- Hf3CrCo8 (R3m): DFT-r2SCAN net magnetic moment μ 1.12 Bohr magnetons per atom